Simulation summary

Q: What does r²SCAN+rVV10 give for SrZn2Cl6 (C2/c)?
A: The unit cell volume is 923.4 Å³ and the number of atoms in the cell is 36.

Q: What does r²SCAN+rVV10 give for monoclinic Tl₃NdAc₂Te₆ (C2/m, no. 12)?
A: The unit cell volume is 922.3 Å³, the number of formula units Z is 2 and the volume per atom is 38.43 Å³.

Task: estimate the PET-MAD-S 1.6 (machine-learned potential) result for rhombohedral Ca₂CuZn₃ (R3̄m, no. 166).
Answer: unit cell volume (hexagonal axes, 18 atoms) 342.6 Å³

Q: What does SevenNet-0 (machine-learned potential) give for FeTi2Si2 (P4/mbm)?
A: The unit cell volume is 136.8 Å³ and the number of formula units Z is 2.